WRu2Ir intermetallic [Ama2] by DFT (r2SCAN) → absorption of a small sphere in water (400 to 700 nm) 5.9 μm²/μm³, absorption of a small sphere in water (700 to 1350 nm) 3.3 μm²/μm³
tin telluride Sn3Te [P4/mmm] by r2SCAN+rVV10 → absorption of a small sphere in water (400 to 700 nm) 7.3 μm²/μm³, absorption of a small sphere in water (700 to 1350 nm) 3.0 μm²/μm³
ordered Hf2BiAs0.5P0.5 [P-3m1] by DFT (r2SCAN) → absorption of a small sphere in water (400 to 700 nm) 11 μm²/μm³, absorption of a small sphere in water (700 to 1350 nm) 5.8 μm²/μm³
La3NiPt2Sn3 [P-62m] by DFT (r2SCAN) → absorption of a small sphere in water (400 to 700 nm) 13 μm²/μm³, absorption of a small sphere in water (700 to 1350 nm) 4.6 μm²/μm³
Sc7In [Fm-3m] by DFT (r2SCAN) → absorption of a small sphere in water (400 to 700 nm) 25 μm²/μm³, absorption of a small sphere in water (700 to 1350 nm) 5.5 μm²/μm³
LaNi3PdGa intermetallic [P2/m] by DFT (r2SCAN) → absorption of a small sphere in water (400 to 700 nm) 18 μm²/μm³, absorption of a small sphere in water (700 to 1350 nm) 4.3 μm²/μm³
Bi6AsO12 [R-3] by DFT (r2SCAN) → absorption of a small sphere in water (400 to 700 nm) 1.4 μm²/μm³, absorption of a small sphere in water (700 to 1350 nm) 3.0 μm²/μm³
Mg3TaPt12 [P4/mmm] by DFT (r2SCAN) → absorption of a small sphere in water (400 to 700 nm) 11 μm²/μm³, absorption of a small sphere in water (700 to 1350 nm) 3.9 μm²/μm³
Nb3V3B4 [Amm2] by DFT (r2SCAN) → absorption of a small sphere in water (400 to 700 nm) 12 μm²/μm³, absorption of a small sphere in water (700 to 1350 nm) 4.4 μm²/μm³
Mn2VAl intermetallic [P4/mmm] by DFT (r2SCAN) → absorption of a small sphere in water (400 to 700 nm) 12 μm²/μm³, absorption of a small sphere in water (700 to 1350 nm) 5.0 μm²/μm³
ordered SrPd2Sb1.5P0.5 [P-4m2] by DFT (r2SCAN) → absorption of a small sphere in water (400 to 700 nm) 32 μm²/μm³, absorption of a small sphere in water (700 to 1350 nm) 5.6 μm²/μm³
lanthanum tungsten oxide LaW4O12 [Im-3m] by r2SCAN+U → absorption of a small sphere in water (400 to 700 nm) 21 μm²/μm³, absorption of a small sphere in water (700 to 1350 nm) 37 μm²/μm³
CaAu2In intermetallic [P6_3/mmc] by DFT (r2SCAN) → absorption of a small sphere in water (400 to 700 nm) 32 μm²/μm³, absorption of a small sphere in water (700 to 1350 nm) 3.2 μm²/μm³
calcium palladium aluminum silicide Ca2Pd4AlSi3 [P-4m2] by DFT (r2SCAN) → absorption of a small sphere in water (400 to 700 nm) 33 μm²/μm³, absorption of a small sphere in water (700 to 1350 nm) 4.8 μm²/μm³
YGeSi [Cmcm] by DFT (r2SCAN) → absorption of a small sphere in water (400 to 700 nm) 17 μm²/μm³, absorption of a small sphere in water (700 to 1350 nm) 6.1 μm²/μm³
BaSn2Bi intermetallic [Cmcm] by r2SCAN+rVV10 → absorption of a small sphere in water (400 to 700 nm) 17 μm²/μm³, absorption of a small sphere in water (700 to 1350 nm) 3.9 μm²/μm³
Er5Ge3C [P6_3/mcm] by DFT (r2SCAN) → absorption of a small sphere in water (400 to 700 nm) 15 μm²/μm³, absorption of a small sphere in water (700 to 1350 nm) 6.2 μm²/μm³
Pt4Sn5 intermetallic [P6_3/mmc] by DFT (r2SCAN) → absorption of a small sphere in water (400 to 700 nm) 14 μm²/μm³, absorption of a small sphere in water (700 to 1350 nm) 5.8 μm²/μm³
ruthenium aluminum silicide Ru6Al5Si [Cmmm] by DFT (r2SCAN) → absorption of a small sphere in water (400 to 700 nm) 25 μm²/μm³, absorption of a small sphere in water (700 to 1350 nm) 4.1 μm²/μm³
hafnium bismuth telluride Hf3Bi2Te2 [C2/m] by r2SCAN+rVV10 → absorption of a small sphere in water (400 to 700 nm) 13 μm²/μm³, absorption of a small sphere in water (700 to 1350 nm) 7.1 μm²/μm³
Sr3Ru4Ge4 [I-43m] by DFT (r2SCAN) → absorption of a small sphere in water (400 to 700 nm) 18 μm²/μm³, absorption of a small sphere in water (700 to 1350 nm) 7.9 μm²/μm³
titanium tantalum niobium boride Ti2Ta2NbB6 [Cmmm] by DFT (r2SCAN) → absorption of a small sphere in water (400 to 700 nm) 13 μm²/μm³, absorption of a small sphere in water (700 to 1350 nm) 4.9 μm²/μm³
Sc4Bi2SbSe [P2/m] by r2SCAN+rVV10 → absorption of a small sphere in water (400 to 700 nm) 13 μm²/μm³, absorption of a small sphere in water (700 to 1350 nm) 6.0 μm²/μm³
titanium iridium selenide Ti2IrSe6 [C2/m] by r2SCAN+rVV10 → absorption of a small sphere in water (400 to 700 nm) 11 μm²/μm³, absorption of a small sphere in water (700 to 1350 nm) 4.9 μm²/μm³